First-principles data

We ran r2SCAN on Zr2Rh3Zn2 (C2/m) and found that its convex hull distance ΔE_hull is 76 meV/atom, its E_coh is 5.10 eV/atom, its density of states at the Fermi level is 0.39 per eV per atom, its Sommerfeld constant without mass enhancement is 6.51 mJ/(mol K²) and its ρ_calc is 9.04 g cm⁻³.

We ran r2SCAN on Sr2ScZn3Sn4 (P-4m2) and found that its convex hull distance ΔE_hull is 50 meV/atom, its E_coh is 2.99 eV/atom, its density of states at the Fermi level is 0.36 per eV per atom, its Sommerfeld constant without mass enhancement is 8.4 mJ/(mol K²), its ρ_calc is 5.79 g cm⁻³ and its formation energy per atom including spin-orbit coupling is -0.480 eV/atom.